B2 HfCo (Pm-3m, no. 221); DFT (r2SCAN); unit cell volume (2 atoms) 31.82 Å³; volume per atom 15.91 Å³
orthorhombic Mn2InB2 (Cmmm, no. 65); DFT (PBE); unit cell volume (10 atoms) 106.2 Å³